First-principles data

formula	symmetry	case	method	adsorption energy of CO by BEEF-vdW [eV]
CaNbO3	Pnma, orthorhombic	(001) surface	BEEF-vdW, on RPBE's structures	-1.32
Pt7InSi2	I4/mmm, tetragonal	(001) surface	BEEF-vdW, on RPBE's structures	-1.31